DFT results

We ran r2SCAN+rVV10 on ordered YTe0.25Se0.75 (space group I4/mmm) and found that its energy of formation is -1.87 eV/atom. We ran PBEsol+D3(BJ) on Ag2SbAlTe4 (space group I-4) and found that its calculated smallest direct gap is 0.910 eV. When the 193Ir Mössbauer spectrum of YZrIrO6 (space group P-31c) is calculated with r2SCAN, the isomer shift against Ir metal (Ir) is -0.18 mm/s. When Ba2(BO3)I (space group P-3m1) is calculated with r2SCAN, the electron density of states mass is 0.47 m_e, the effective density of conduction states at 300 K is 8.2e+18 per cm³, the distance to the next conduction band is 0.34 eV, the hole mass is 2.0 m_e, the hole density of states mass is 2.7 m_e and the effective density of valence states at 300 K is 1.1e+20 per cm³. When palladium rhodium sulfide (PdRh2S4) (space group Fd-3m) is calculated with r2SCAN, the wavelength (dip in reflectance) is 520 nm and the reflectance (dip in reflectance) is 40 %. We ran r2SCAN+rVV10 on Bi2AsSe (space group R-3m) and found that its bulk modulus is 68 GPa. We ran r2SCAN on In13Sn3 intermetallic (space group Amm2) and found that its electrons per atom (filled shells, Sn 5p) is 2.3 and its band centre from the Fermi level (filled shells, Sn 5p) is -2.94 eV. When Hf2ON2 (space group P1) is calculated with r2SCAN, the hole mass (at 12° from [110]) is 1.4 m_e, the hole mass (at 17° from the normal to the ab plane) is 2.6 m_e and the hole mass (at 13° from [1−1−1]) is 5.0 m_e. We ran DD-RSH-CAM on Mg_Lu in lutetium yttrium oxide (LuY3O6) (space group C2) (Wyckoff 4c, x = 0.25, y = 0.28, z = 0.22) (remark: further charges may be stable) and found that its transition level above valence band (+1/-1) is 2.20 eV and its transition level below conduction band (+1/-1) is 4.83 eV. When La3Al2Ge4 (space group C2/m) is calculated with r2SCAN, the elastic constant (C11) is 118 GPa, the elastic constant (C12) is 51.9 GPa, the elastic constant (C13) is 18.6 GPa, the elastic constant (C22) is 125 GPa, the elastic constant (C23) is 63.8 GPa and the elastic constant (C33) is 124 GPa. When tin niobium gallium antimonide (SnNb2GaSb2) (space group P-4m2) is calculated with HSE06, the density of states within about 0.2 eV of the Fermi level is 0.317 states/eV per atom, the shear modulus (Hill average) is 88.61 GPa, the Young's modulus (Hill average) is 216.5 GPa, the elastic constant C11 is 214.0 GPa, the elastic constant C12 is 102.8 GPa and the elastic constant C13 is 63.28 GPa. We ran HSE06 on barium manganese oxide (Ba8Mn8O23) (space group Amm2) and found that its calculated band gap is 3.27 eV. We ran r2SCAN with HSE06 band edges on Vac_F in Ba2Ti4O9F2 (space group C2/m) (optimal growth conditions for forming the defect) (remark: further charges may be stable) and found that its formation energy with Fermi level at valence band top (charge +1) is -2.87 eV. We ran r2SCAN on RbSr4(BO3)3 (space group Ama2) and found that its electrons per atom (filled shells, Rb 4p) is 5.9, its band centre from the valence band top (filled shells, Rb 4p) is -9.83 eV, its electrons per atom (filled shells, B 2p) is 1.1, its band centre from the valence band top (filled shells, B 2p) is -3.88 eV, its electrons per atom (filled shells, O 2p) is 5.1 and its band centre from the valence band top (filled shells, O 2p) is -2.25 eV. When rubidium chromium fluoride (Rb6CrF12) (space group P-1) is calculated with r2SCAN shifted to the HSE06 gap, the refractive index at 589 nm (at 31° from a) is 1.44 and the refractive index at 589 nm (at 41° from b) is 1.54. We ran r2SCAN on MgZnS2 (space group P3m1) (remark: signs depend on the cell's orientation) and found that its piezoelectric stress coefficient (e15) is 0.19 C/m², its piezoelectric stress coefficient (e22) is 0.16 C/m², its piezoelectric stress coefficient (e31) is 0.19 C/m² and its piezoelectric stress coefficient (e33) is -0.36 C/m².